Calculated properties

a learned potential, harmonic, on a structure that the potential relaxed and DFT didn't predicts that Ta4NiBeH3 in C2 (element: H) has an upper-to-lower edge frequency ratio of the lowest phonon band gap (machine-learning potential, 1 if no gap) of 1.05, an E$_{ZP}$ (ML potential) of 102.2 meV per atom, a MLIP vibrational entropy S$_{vib}$ at 298 K of 192.6 J/(mol K), a H-projected average phonon frequency ⟨ω⟩ (ML potential) of 1246 cm⁻¹ and a single-axis rms vibrational amplitude of hydrogen at 298 K with a machine learning interatomic potential of 0.126 angstrom.
r2SCAN+rVV10, harmonic, at constant volume predicts that the Ca-Rh compound CaRh$_{2}$ in Fd$\bar{3}$m has a C$_{v}$ (r2SCAN, harmonic, T = 298 K) of 71.1 J/(mol K).
a learned potential, harmonic, on a structure that the potential relaxed and DFT didn't predicts that TlAgTiTe3 in P21/m has an upper-to-lower edge frequency ratio of the lowest phonon band gap (machine-learning potential, 1 if no gap) of 1.03, an E$_{ZP}$ (ML potential) of 19.6 meV per atom and a MLIP vibrational entropy S$_{vib}$ at 298 K of 280.2 J/(mol K).
r2SCAN+rVV10, harmonic, at constant volume gives Ca$_{2}$SbI in R$\bar{3}$m a C$_{v}$ (r2SCAN, harmonic, T = 298 K) of 96.4 J/(mol K).
PBEsol, harmonic gives calcium praseodymium cobalt oxide (CaPrCo$_{2}$O$_{6}$) in R32 an edge ratio ν$_{high}$/ν$_{low}$ of the lowest-frequency vibrational band gap calculated with PBEsol (1 if no gap opens) of 1, a zero-point vibrational energy calculated with PBEsol of 56.3 meV per atom and a vibrational contribution to the entropy at T = 298 K from DFT-PBEsol of 221 J/(mol K).
PBEsol, harmonic, at constant volume predicts that hafnium germanide (HfGe) in Cmcm (element: Ge) has a constant-volume heat capacity at 298 K (PBEsol, harmonic approximation) of 47.4 J/(mol K).
PET-OMAD-S (machine-learned potential) predicts that the Mg-Zn-Sn compound MgZnSn in F$\bar{4}$3m has a lowest zone-centre optic mode frequency (negative when imaginary) of 156.6 cm⁻¹, a directionally averaged linear coefficient of thermal expansion (CTE) at room temperature of 26.18 10⁻⁶/K, a thermodynamic Grüneisen parameter γ$_{th}$ at room temperature of 2.301, a constant-pressure heat capacity at room temperature of 75.48 J/(mol K) and a 298.15 K entropy of 112.05 J/(mol K).
a learned potential, harmonic, on a structure that the potential relaxed and DFT didn't gives magnesium cadmium sulfide (Mg$_{5}$CdS$_{6}$) in P31m an upper-to-lower edge frequency ratio of the lowest phonon band gap (machine-learning potential, 1 if no gap) of 1.07, an E$_{ZP}$ (ML potential) of 44.8 meV per atom and a MLIP vibrational entropy S$_{vib}$ at 298 K of 319 J/(mol K).